DFT results

Formula, Space group, Method, Result
Al4SbAs3, P-43m, LDA, volume of the conventional unit cell 190.1 Å³; number of formula units Z 1
Ba₂ClSb, No. 62, r²SCAN, volume of the conventional unit cell (Z = 4) 649.3 Å³; volume per atom 40.58 Å³
RhRu₃, No. 221, LDA, volume of the conventional unit cell (4 atoms) 52.41 Å³
Ga₃Sc₅, No. 166, r²SCAN, "volume of the conventional unit cell (hexagonal axes, 24 atoms) 486.7 Å³; volume per atom 20.28 Å³"
BrClP₂Sr₄, No. 10, GAM, volume of the conventional unit cell (8 atoms) 256.0 Å³
AuZn, No. 11, HISS, volume of the conventional unit cell 126.1 Å³; number of formula units Z 4
NbW2Te3, P21/m, r2SCAN+rVV10, volume of the conventional unit cell 328.3 Å³; number of formula units Z 2
zinc tin nitride, No. 156, SevenNet-l3i5 (machine-learned potential), volume of the conventional unit cell 56.47 Å³; number of formula units Z 1
Ag₃Ge, No. 221, r²SCAN, volume of the conventional unit cell 69.41 Å³; number of formula units Z 1; volume per atom 17.35 Å³
hafnium silicon selenide, No. 129, PBE+D3(BJ), volume of the conventional unit cell 105.6 Å³; number of formula units Z 2
Si₆TaTi₂, No. 21, PBEsol, volume of the conventional unit cell 251.5 Å³; number of atoms in the cell 18; volume per atom 13.97 Å³
Be2SSe, P-4m2, r²SCAN, volume of the conventional unit cell (4 atoms) 63.26 Å³
NaO₄RbSe, No. 82, SevenNet-0 (machine-learned potential), volume of the conventional unit cell 315.9 Å³; number of formula units Z 2
La2ScTe, Cmme, HSE06, volume of the conventional unit cell (Z = 8) 1084 Å³
S₂TeY₂, No. 164, HSE06, volume of the conventional unit cell (5 atoms) 131.8 Å³
SC16 gallium arsenide, -, r²SCAN, volume of the conventional unit cell (Z = 8) 337.5 Å³